Simulation summary

Crystal	Functional	Remark	Mass density (ρ) [g/cm3]
non-crystalline Ta₂₆.₃Hf₂.₆O₇₁.₁	r2SCAN+rVV10	a learned potential made the glass	7.70